Computed values

We ran r2SCAN meta-GGA on MgZr₂O₅ (Cmcm) and found that its hole eff. mass (c direction) is 0.59 m₀, its hole mass along the b-axis is 7.2 m₀ and its hole effective mass along the a axis is 17 m₀.

We ran r2SCAN meta-GGA on Cu2NiO2 (C2/c) and found that its average partial charge on copper by Bader partitioning is 0.57 e, its average partial charge on nickel by Bader partitioning is 1.17 e and its average partial charge on oxygen by Bader partitioning is -1.16 e.